C₂₂H₂₀CoN₆O₁₀ (P1̄) by r2SCAN+rVV10 => electron effective mass 2.50 m_0
Fe₆Ba₇S₁₄ (C2/c) by r2SCAN+rVV10 => electron effective mass 25.00 m_0
Zr₂HfN₄ (Cm) by GGA-PBEsol => electron effective mass 0.67 m_0
K2Ce2HfS6 (C2/m) by r2SCAN+rVV10 => electron effective mass 1.30 m_0
Ag₂LiSbCl₆ (R3) by SCAN => electron effective mass 0.91 m_0
NiLi₃OF₃ (P4/mmm) by r2SCAN+U => electron effective mass 15.00 m_0
Cs₂TeI₄ (I4/mmm) by WC => electron effective mass 0.64 m_0
GdPSeS₃ (P1̄) by r2SCAN+rVV10 => electron effective mass 1.20 m_0
Zn₃CdMgTe₅ (Imm2) by rSCAN => electron effective mass 0.12 m_0
CoPbRb₂O₄ (I4̄) by r2SCAN+U => electron effective mass 0.35 m_0
BaZrB₂O₆ (R3̄c) by r²SCAN => electron effective mass 1.60 m_0
CeTlCs₂F₆ (Fm3̄m) by r2SCAN+U => electron effective mass 8.80 m_0